We ran PBEsol on hexagonal Y2InGaO6 (P-6m2) and found that its volume of the conventional unit cell is 131.8 Å³, its number of atoms in the cell is 10 and its volume per atom is 13.18 Å³. We ran vdW-DF3-opt1 on hexagonal YAlSn (P-6m2) and found that its unit cell volume is 70.10 Å³, its number of atoms in the cell is 3 and its volume per atom is 23.37 Å³. We ran PBEsol on monoclinic Bi2ScS4I (C2/m) and found that its volume of the unit cell is 404.3 Å³ and its number of formula units Z is 2. When triclinic PtSn3P2 (P1) is calculated with r2SCAN, the cell volume V (Z = 2) is 275.4 Å³ and the volume per atom is 22.95 Å³. We ran LDA on tetragonal V2Cu5Ni (P-4m2) and found that its volume of the conventional unit cell is 90.04 Å³, its number of atoms in the cell is 8 and its volume per atom is 11.26 Å³. When In3Al2PSb4 (C2) is calculated with PBEsol, the cell volume V is 598.6 Å³ and the number of atoms in the cell is 20. We ran r2SCAN+rVV10 on monoclinic Rb3AlCl6 (P21/c) and found that its cell volume V is 592.0 Å³ and its number of atoms in the cell is 20. We ran r2SCAN on LiSiON (Pnma) and found that its conventional cell volume (16 atoms) is 156.0 Å³. When orthorhombic ZrAu (Cmcm) is calculated with vdW-DF2, the unit cell volume is 177.6 Å³, the number of formula units Z is 4 and the volume per atom is 22.21 Å³. When tetragonal Cu2CdSnTe4 (I-42m) is calculated with LDA, the volume of the unit cell is 452.6 Å³ and the number of formula units Z is 2. We ran r2SCAN on hexagonal Ge3Hf3N8 (P-6) and found that its cell volume V is 204.1 Å³, its number of formula units Z is 1 and its volume per atom is 14.58 Å³. We ran r2SCAN on rhombohedral TiF3 and found that its cell volume V (hexagonal axes) is 337.7 Å³ and its number of atoms in the cell is 24. We ran r2SCAN on orthorhombic Ni2PdZn8 (Cmmm) and found that its unit cell volume (Z = 2) is 301.6 Å³. We ran r2SCAN on monoclinic Ni3Sn2Bi2 (C2/m) and found that its unit cell volume is 270.4 Å³ and its number of atoms in the cell is 14. When orthorhombic ZrIrGe (Pnma) is calculated with r2SCAN+rVV10, the cell volume V (12 atoms) is 199.6 Å³. We ran r2SCAN on tetragonal Ta4ZnGa (P4/mcc) and found that its unit cell volume (12 atoms) is 199.3 Å³ and its volume per atom is 16.61 Å³. When monoclinic BaSrGdBiO6 (P21) is calculated with r2SCAN+rVV10, the conventional cell volume (Z = 2) is 310.2 Å³. We ran r2SCAN on Sc2V2O7 (C2/m) and found that its volume of the conventional unit cell is 279.4 Å³ and its number of atoms in the cell is 22. When tetragonal TlNiS (P4/nmm) is calculated with r2SCAN+rVV10, the cell volume is 116.5 Å³ and the number of atoms in the cell is 6. When Th2CH2 (P-3m1) is calculated with r2SCAN, the unit cell volume (Z = 1) is 79.55 Å³ and the volume per atom is 15.91 Å³. We ran PBEsol on hexagonal Mn3GeN2 (P63/mmc) and found that its volume of the conventional unit cell is 115.8 Å³, its number of atoms in the cell is 12 and its volume per atom is 9.652 Å³. When tetragonal NaScO2 (I41/amd) is calculated with LAK, the unit-cell volume (Z = 4) is 184.0 Å³. When triclinic Sc2Cl2I3Br (P1) is calculated with LDA, the unit cell volume is 252.7 Å³ and the number of atoms in the cell is 8. We ran r2SCAN on tetragonal Ti4Mn3Fe (P4/mmm) and found that its unit-cell volume (8 atoms) is 108.4 Å³.